First-principles data

According to r2SCAN meta-GGA, Mg45Cd3N32 (R3) has an electron mass in the lightest direction of 0.21 mₑ, an electron mass in the heaviest direction of 0.22 mₑ, an electrons' distance to the next band at their edge of 1.29 eV, an electrons' least distance to the next band, among the states near their edge of 1.22 eV, a distance from the electrons' edge to the other spin's of 0.00 eV and a hole mass in the lightest direction of 6.45 mₑ.